pseudowollastonite-type strontium metasilicate, (110) surface, terminated by half a layer of Sr, with O beneath by r²SCAN -> γ_surf 0.9 J m-2
RhPt6Ge (space group Amm2, #38), (001) surface by r²SCAN -> γ_surf 1.3 J m-2
LaMg3Ga2 (space group C2/m, #12), (51-2) surface by r²SCAN -> γ_surf 0.9 J m-2
TiMo3 (space group Immm, #71), (001) surface by r²SCAN -> γ_surf 2.9 J m-2
ordered AgCd2InTe0.25Se3.75 (space group Pm, #6), (010) surface by r²SCAN -> γ_surf 0.3 J m-2
SrAl2Sb2O7 (space group R32, #155), (0001) surface by r²SCAN (remark: may be polar) -> γ_surf 1.9 J m-2
AlHF2 (space group C2/c, #15), (010) surface by r²SCAN -> γ_surf 0.6 J m-2
BiSc6S4 (space group Cmcm, #63), (130) surface, terminated by half a layer of Bi, with Sc beneath by r²SCAN -> γ_surf 0.7 J m-2
ordered LiZnIn0.5Ga2.5As4 (space group Pmm2, #25), (010) surface by PBEsol -> γ_surf 0.6 J m-2
Co2O(PO4) (space group I41/amd), (101) surface, ending in half a plane of Co over O by r²SCAN -> γ_surf 1.1 J m-2
CuCrSnS4 (space group Imma), (011) surface by r²SCAN (remark: may be polar) -> γ_surf 0.6 J m-2
La2Ni2In (space group Pbam, #55), (110) surface, spin-unpolarized by r²SCAN -> γ_surf 0.9 J m-2
Pb4SnSe2Te3 (space group C2/m), (010) surface, 4.4 Å film by PBEsol -> γ_surf 0.3 J m-2
ordered Sn0.125Ge0.875 (space group P-43m, #215), (211) surface by r²SCAN -> γ_surf 1.1 J m-2
SrAuZn3 (space group I4mm, #107), (100) surface, thickness t = 8.5 Å by PET-OMat-S (machine-learned potential) -> γ_surf 0.7 J m-2
Fe5Pd7 (space group C2/m, #12), (311) surface by r²SCAN -> γ_surf 1.6 J m-2
Sr3MoN4 (space group Pbca, #61), (210) surface by r²SCAN -> γ_surf 1.0 J m-2
Pd4Cu3 (space group C2/m, #12), (001) surface by r²SCAN (remark: perhaps lowered by a distortion) -> γ_surf 1.5 J m-2
V2TiMoO8 (space group Immm, #71), (001) surface, thickness t = 9.8 Å by LDA (remark: doubtful: it includes the strain energy of another functional's geometry) -> γ_surf 0.9 J m-2
K3LiPtO4 (space group C2/c, #15), (11-1) surface by r²SCAN -> γ_surf 0.4 J m-2
Ca3CoRhO6 (space group R-3c, #167), (11-20) surface by r²SCAN -> γ_surf 1.0 J m-2
LiZn5Ti12O30 (space group Amm2, #38), (010) surface by r²SCAN -> γ_surf 0.8 J m-2
Os3GaAlGe3 (space group P-4, #81), (110) surface by r²SCAN (remark: may be polar) -> γ_surf 2.1 J m-2
Hf5Ge3 (space group P63/mcm, #193), (10-12) surface by r²SCAN -> γ_surf 1.9 J m-2
Ga8Al3 (space group C2/m, #12), (100) surface, thickness t = 12.8 Å by TM (remark: doubtful: it includes the strain energy of another functional's geometry) -> γ_surf 1.0 J m-2
BiCd2AlO6 (space group P21/c, #14), (102) surface by r2SCAN+rVV10 -> γ_surf 1.3 J m-2
SrTa2Ir2 (space group I4/mmm, #139), (001) surface by r²SCAN -> γ_surf 1.3 J m-2
Ni4H3 (space group Cmmm, #65), (021) surface by r²SCAN -> γ_surf 1.5 J m-2
Sc7Si2Te2 (space group Imm2, #44), (051) surface by r2SCAN+rVV10 -> γ_surf 1.1 J m-2
Mo (space group Im-3m), (100) surface, ending in half a plane of Mo over Mo by r²SCAN -> γ_surf 3.4 J m-2; vs measured: Mo (Im-3m): mean surface energy 2.6 J/m²
Ca5Au3 (space group I4/mcm, #140), (112) surface by r2SCAN+rVV10 -> γ_surf 0.8 J m-2
CaRuO4 (space group P-1, #2), (-111) surface by r²SCAN -> γ_surf 0.6 J m-2